compound  symmetry  method  unit cell volume [Å³]  number of atoms in the cell
LiNbO2F2  Pc  r2SCANh  136.0  12